compound & space group & theory & result \\
\hline
TaSn2 & No. 70 & PBE & unit cell volume (48 atoms) 1092 Å³; volume per atom 22.74 Å³ \\
PbNb2V2O11 & R-3m & PBEsol & volume of the unit cell (hexagonal axes) 717.6 Å³; number of atoms in the cell 48 \\
hexagonal cesium cadmium trichloride & - & r2SCAN+rVV10 & unit-cell volume 867.0 Å³; number of formula units Z 6 \\
AlGaS2 & No. 8 & rVV10 & conventional cell volume (24 atoms) 538.3 Å³ \\
CsAuAgCl3 & No. 40 & MACE-MPA-0 (machine-learned potential) & conventional cell volume 860.5 Å³; number of atoms in the cell 24 \\
HfZr2SiO8 & No. 6 & MACE-MPA-0 (machine-learned potential) & volume of the conventional unit cell 141.5 Å³; number of formula units Z 1 \\
Cu3Cr4(PO4)6 & No. 2 & r2SCAN+U & volume of the conventional unit cell 396.6 Å³; number of atoms in the cell 37 \\
Ag3MoI2Br6 & C2/m & r2SCAN+U+rVV10 & conventional cell volume (24 atoms) 682.3 Å³ \\
Li2RhCd & No. 216 & r2SCAN & unit cell volume 244.6 Å³; number of atoms in the cell 16 \\
KNbS2 & No. 194 & r2SCAN & volume of the unit cell (8 atoms) 161.2 Å³ \\
CaBr2O4 & No. 70 & r2SCAN & cell volume 872.5 Å³; number of atoms in the cell 56; volume per atom 15.58 Å³ \\
AuAs & P4/nmm & rVV10 & volume of the unit cell (Z = 2) 81.95 Å³; volume per atom 20.49 Å³ \\